formula & symmetry & system & theory & remark & result \\
\hline
orthorhombic RaCl2·H2O & Pnma & - & r2SCAN meta-GGA & - & energy above hull (E_hull) 4 meV/atom; atomisation energy per atom 3.90 eV/atom; volumetric mass density 4.31 g cm⁻³; energy of formation including the spin-orbit interaction -1.969 eV/atom \\
Heusler InAg2Li & - & - & r2SCAN meta-GGA & - & partial DOS of Ag 4d states at EF per eV and Ag atom 0.051; partial DOS of In 5s states at EF per eV and In atom 0.079; partial DOS of In 5p states at EF per eV and In atom 0.64 \\
Ba2GaSbAs & P21/m & - & r2SCAN+rVV10 & - & imaginary part of the dielectric constant due to interband transitions at 3 eV 9.6; imaginary part of the dielectric constant due to interband transitions at 5 eV 7.3 \\
Ga4Bi3As & P-43m & - & r2SCAN+rVV10 & - & phonon MFP at 50% of cumulative κL at 300 K from the Boltzmann transport equation with r2SCAN 130.0 nm; proportion of heat-carrying phonon scattering due to four-phonon interactions in an r2SCAN BTE calculation at 300 K 24.0 % \\
NbMnPd14 & P4/mmm & In substituting for Pd (site 1 of 5), 1 in 28 & DFT (PBEsol) & - & substitution energy -1.74 eV \\
hexagonal InMgGe & P-62m & - & r2SCAN meta-GGA & - & real part of the dielectric function at 633 nm -15; imaginary part of the dielectric constant at a wavelength of 633 nm 47 \\
trigonal C8H (0001) & P-3m1 & - & r2SCAN+rVV10 & - & surface ionisation energy 3.51 eV \\
tetragonal ZnNiV4 & P4/mmm & - & HSE06 hybrid DFT & - & mean density of states in a window of roughly ±0.4 eV centred on EF 0.621 states/eV per atom \\
Lu5Si3 on Si(001), with segregated Ba & - & - & r2SCAN with HSE06 band edges & this method failed its lab check & n-type barrier height 0.28 eV; p-type barrier height 0.84 eV \\
ZrCl4 & I-42m & - & SevenNet-l3i5+D3(BJ) (machine-learned potential) & without LO-TO splitting & maximum zone-center phonon frequency (no LO-TO splitting) 395 cm-1 \\
Zn2VS4 & I-4 & - & HSE06 hybrid DFT & - & largest atomic spin magnetic moment 1.079 μB \\
La3ZnAlS7 & P63 & F on S's site, site 6c at 0.1 0.58 0.27 & HSE06 hybrid DFT & further charges may be stable & ε(+/-) − Ev 2.79 eV; Ec − ε(+/-) 0.52 eV \\
LaSb3Te7Se2 & C2221 & - & r2SCAN meta-GGA & - & volume per atom 36.0 Å³ per atom \\
orthorhombic AlRbS2 & Ama2 & - & DFT (PBEsol) & - & volume per atom 31.0 Å³ per atom \\
monoclinic Ba5SiO4Br6 & C2/c & - & r2SCAN+rVV10 & - & hole mass 10° off the ab-plane normal 3.2 mₑ; hole effective mass along the b axis 5.6 mₑ; effective hole mass along a direction 10° from the a axis 8.9 mₑ \\
monoclinic Bi3AsSe3 & P2_1/m & CB electrons & r2SCAN with spin–orbit coupling & The undoped crystal's own electrons and holes change the coefficient by 10 μV/K or more up to 10¹⁹ per cm³ at 300 K, up to 10¹⁹ at 600 K and up to 10²⁰ at 900 K, and the second set's often at heavier doping and lower temperature too. Those values hang on the gap, and on giving electrons and holes the same relaxation time. r2SCAN usually makes a gap too narrow. HSE06 gives these bands a gap of 0.04 eV & maximum power factor divided by relaxation time at 300 K with a Seebeck coefficient magnitude of at least 100 μV/K 9.1 ×10¹⁰ W/(m K² s); maximum power factor divided by relaxation time at 600 K with a Seebeck coefficient magnitude of at least 100 μV/K 28 ×10¹⁰ W/(m K² s) \\